Calculated properties

Formula  Space group  Functional  Remark  Result
Y2Ru2CP2  C2/m  r2SCAN  metallic, and in good metals electrons carry most of the heat  ratio of bulk modulus to shear modulus 2.06; v$_l$ 5.88 km/s; shear wave velocity 3.19 km/s; mean sound speed 3.56 km/s; θ$_D$ 417 K; lower limit of lattice thermal conductivity 1.1 W m⁻¹ K⁻¹
yttrium gallium silicide (YGaSi)  I4$_1$md  r2SCAN  -  real part of the dielectric function at 633 nm -0.89; imaginary relative permittivity (2nk) at 633 nm 22